Calculated properties

| compound | space group | functional | result |
|---|---|---|---|
| tetragonal La2MnNi3P4 | P-4m2, No. 115 | r2SCAN meta-GGA | volume of the conventional unit cell (10 atoms) 160.0 Å³ |
| tetragonal BeHg4Se5 | I-4, No. 82 | HSE06 hybrid DFT | volume of the conventional unit cell 526.7 Å³; number of formula units Z 2 |
| tetragonal Tl2VCl5F | I4mm, No. 107 | r2SCAN meta-GGA | volume of the conventional unit cell (18 atoms) 453.8 Å³ |
| ScPdSi | P-6m2 | r²SCAN+SOC | volume of the conventional unit cell 99.39 Å³; number of formula units Z 2 |
| tetragonal Nb4C5 | I4/m, No. 87 | DFT (PBEsol) | volume of the conventional unit cell 213.3 Å³; number of atoms in the cell 18 |
| orthorhombic CaMgHgF6 | Imm2, No. 44 | SevenNet-l3i5 (machine-learned potential) | volume of the conventional unit cell (18 atoms) 237.8 Å³; volume per atom 13.21 Å³ |
| ZrIr2Co | P4/mmm | mBEEF | volume of the conventional unit cell 56.83 Å³; number of formula units Z 1 |
| monoclinic SrY4GeTe5 | C2/m, No. 12 | HSE06 hybrid DFT | volume of the conventional unit cell 724.0 Å³; number of atoms in the cell 22 |
| rhombohedral In5B2N7 | R3m, No. 160 | DFT (PBEsol) | volume of the conventional unit cell (hexagonal axes) 532.4 Å³; number of formula units Z 3; volume per atom 12.68 Å³ |
| hexagonal Hf2VB6 | P6/mmm, No. 191 | PET-MAD-S 1.6 (machine-learned potential) | volume of the conventional unit cell 83.43 Å³; number of atoms in the cell 9 |
| monoclinic Mg2SiGeO6 | C2/m, No. 12 | r2SCAN meta-GGA | volume of the conventional unit cell 172.2 Å³; number of formula units Z 2 |
| tetragonal MnNi2Be2 | P4/mmm, No. 123 | r2SCAN meta-GGA | volume of the conventional unit cell (Z = 2) 97.60 Å³ |
| trigonal TaNb2C3 | P-3m1, No. 164 | PET-OMAD-S (machine-learned potential) | volume of the conventional unit cell (Z = 1) 66.02 Å³ |
| hexagonal Mg2ZnBN3 | P63/mmc, No. 194 | GAM | volume of the conventional unit cell 177.3 Å³; number of atoms in the cell 14; volume per atom 12.66 Å³ |
| trigonal Hf2SnS6 | P-3m1, No. 164 | HSE06+D3 | volume of the conventional unit cell (9 atoms) 206.5 Å³; volume per atom 22.94 Å³ |
| hexagonal BaPdO3 | P63mc, No. 186 | r2SCAN meta-GGA | volume of the conventional unit cell (10 atoms) 151.0 Å³ |
| monoclinic V8Ni3Pd | C2/m, No. 12 | r2SCAN meta-GGA | volume of the conventional unit cell (Z = 2) 301.0 Å³; volume per atom 12.54 Å³ |
| B3Al5N8 | Pm | DFT (PBEsol) | volume of the conventional unit cell (16 atoms) 138.9 Å³; volume per atom 8.680 Å³ |
| cubic Mo4AlSe8 | F-43m, No. 216 | DFT (PBE) | volume of the conventional unit cell (Z = 4) 1086 Å³; volume per atom 20.88 Å³ |
| tetragonal Lu2MgSe4 | P4122, No. 91 | r²SCAN+rVV10 | volume of the conventional unit cell (28 atoms) 691.0 Å³; volume per atom 24.68 Å³ |
| rhombohedral AuAgBr6 | R-3, No. 148 | DFT-LDA | volume of the conventional unit cell (hexagonal axes, Z = 3) 611.4 Å³ |
| tetragonal Fe7Pt | I4/mmm, No. 139 | HSE06 hybrid DFT | volume of the conventional unit cell 209.9 Å³; number of formula units Z 2 |
| cubic cadmium polonide (CdPo) | F-43m, No. 216 | r²SCAN+rVV10 | volume of the conventional unit cell (8 atoms) 301.6 Å³ |
| rhombohedral Ba3Sc4O9 | R-3, No. 148 | HSE06 hybrid DFT | volume of the conventional unit cell (hexagonal axes) 688.3 Å³; number of formula units Z 3 |